Compound & Symmetry & Method & Highest long-lived on-site d-electron moment in the paramagnetic (PM) phase [μB] & Largest unscreened (instantaneous) d-shell local moment [μB] & Effective mass enhancement \\
\hline
W$_2$CoPt$_5$ & Amm2, orthorhombic & PBEsol+DMFT & 0.372 & 1.525 & 1.208 \\